First-principles data

Calculations on conduction-band electrons in Tl3VSe4 (I-43m, cubic) with r²SCAN + SOC yield a thermoelectric power (TEP) at 900 K with doping of 1e+18 per cubic centimetre of -822 μV/K, a thermoelectric power (TEP) at 900 K with doping of 1e+19 per cubic centimetre of -626 μV/K, a thermoelectric power (TEP) at 900 K with doping of 1e+20 per cubic centimetre of -428 μV/K and a thermoelectric power (TEP) at 900 K with doping of 1e+21 per cubic centimetre of -230 μV/K.
With r²SCAN, we obtain for BiAsO4 (I41/amd, tetragonal) a formation energy relative to the convex hull of 17 meV per atom, a cohesion energy of 4.16 eV atom⁻¹, a ρ_calc of 6.76 g cm⁻³ and an energy of formation including the spin-orbit interaction of -1.314 eV atom⁻¹. In the lab, BiAsO4 (phase not stated) shows a formation enthalpy of -795.21 kJ/mol (298.15 K). In the lab, BiAsO4 (rooseveltite, monazite type, P21/c) shows a density of 6.86 g/cm³.
With HSE06, we obtain for an YCu7O12(1 1 0) slab (Im-3, cubic) (2 O termination above O, from the bulk band edges) a surface ionization potential of 7.95 eV.
With rVV10, we obtain for HfPt2Se5Te (Cm, monoclinic) (remark: without LO-TO splitting) a highest phonon wavenumber at q = 0 (without LO–TO splitting) of 229 1/cm.
Calculations on Y10Ga3Bi3 (P-62m, hexagonal) with r²SCAN yield a Bi quadrupolar coupling magnitude of 251 MHz and a frequency of the uppermost Bi NQR line of 41.4 MHz.
Calculations on Li2Ag7Ga3 (I4/mmm, tetragonal) with r²SCAN yield a heat of formation of -0.12 eV atom⁻¹.
With PBEsol, we obtain for VPt2Al (Fm-3m, cubic) a cell volume per atom of 14.5 Å³/atom.
Calculations on CaGaAl2 (Pnma, orthorhombic) with r²SCAN yield a B_0 of 57 GPa.
Calculations on the neutral boron interstitial in SrAu3In3 (Pmmn, orthorhombic) (28-atom cell, from the pure elements) with PET-OMAD-S (machine-learned potential) yield a formation energy E_f of 2.12 eV.
With r²SCAN, we obtain for SrSi2 (P6/mmm) a ρ_calc of 3.50 g cm⁻³, an energy relative to competing phases of 65 meV per atom, a cohesion energy of 4.07 eV atom⁻¹ and a D(E_F) of 0.58 per eV per atom. Experimentally, SrSi2 (cubic, P4332) has a density of 3.35 g/cm³.
Calculations on Y2Ag2TeSe3 (Cm, monoclinic) with r²SCAN + SOC yield a S (undoped, highest-σ direction, 600 K) of -241 μV/K, a S (undoped, highest-σ direction, 900 K) of -232 μV/K, an intrinsic thermopower along the second most conductive direction at 600 K of -54 μV/K, an intrinsic thermopower along the second most conductive direction at 900 K of -31 μV/K, a S (undoped, third-best conducting axis, 600 K) of 481 μV/K and a S (undoped, third-best conducting axis, 900 K) of 365 μV/K.
With HSE06, we obtain for moganite (SiO2) (C2/c) a calculated energy gap of 7.90 eV. When SiO2 (hexagonal, P3121) is measured, the band gap is 8.9 eV (direct).